Computed values

| formula | symmetry | functional | result |
|---|---|---|---|
| Pb₂SnSSe₂ | I4/mmm, no. 139 | GGA-PBEsol | unit-cell volume 323.0 Å³; number of atoms in the cell 12 |
| Hf₃Pt₂NiAl₃ | P-62m, no. 189 | BLYP | unit cell volume (9 atoms) 158.7 Å³ |
| Mg2RuCl6 | C2/m | r2SCAN+rVV10 | cell volume (Z = 2) 379.8 Å³ |
| Co₃Be₂Si | P-3m1, no. 164 | r2SCAN meta-GGA | unit cell volume (Z = 1) 54.42 Å³ |
| Lu₂ScNbO₇ | Cm, no. 8 | MACE-MPA-0 (machine-learned potential) | unit-cell volume 341.1 Å³; number of formula units Z 2 |
| Zr₃Fe₄Si₄ | Immm, no. 71 | r2SCAN meta-GGA | unit cell volume 324.3 Å³; number of atoms in the cell 22 |
| titanium mononitride | - | GGA-PBEsol | unit cell volume 74.63 Å³; number of formula units Z 4 |
| brucite-type manganous hydroxide | - | GGA-PBE | cell volume (Z = 1) 46.85 Å³; volume per atom 9.370 Å³ |
| BeHg4S4Te | R3m | HSEsol | cell volume (hexagonal axes, Z = 3) 732.2 Å³; volume per atom 24.41 Å³ |
| molybdenum diarsenide | Fd-3m, no. 227 | r2SCAN meta-GGA | unit cell volume (Z = 8) 1247 Å³ |
| Ba4Sr6PdPt | C2/m | PET-OMAD-S (machine-learned potential) | cell volume V 1134 Å³; number of atoms in the cell 24 |
| PdAuIn₈ | C222, no. 21 | GGA-PBE | unit cell volume 506.2 Å³; number of atoms in the cell 20 |
| Ba₂CdCaSe₄ | P2/m, no. 10 | r2SCAN meta-GGA | unit cell volume 241.6 Å³; number of formula units Z 1 |
| Si₇C | P-4m2, no. 115 | Tersoff (force field) | unit cell volume (Z = 1) 137.0 Å³ |
| sodium cyanide | Pnma, no. 62 | GGA-PBEsol | unit cell volume (12 atoms) 316.3 Å³ |
| SnCuGe | F-43m | HSE06 hybrid DFT | unit cell volume (Z = 4) 238.8 Å³; volume per atom 19.90 Å³ |